Simulation summary

- CaS(100) (Fm-3m)/CdCl2(0001) (R-3m) junction: r2SCAN+rVV10 work of separation (WoS) 0.227 J/m^2, shortest nearest-neighbour distance across the interface 3.29 Å, dipole-induced potential shift at the interface 0.237 eV